First-principles data

Formula  Space group  Case  Theory  Result
C54 TiSi2  Fddd  +2.4% uniaxial strain along [001]  r2SCAN meta-GGA  longest distance from Ti to its first shell of neighbours 2.781 Å; mean transverse strain -0.313 %
TiWCoCu  Pmmm  +1% uniaxial strain along [001]  r2SCAN meta-GGA  longest distance from Ti to its first shell of neighbours 2.734 Å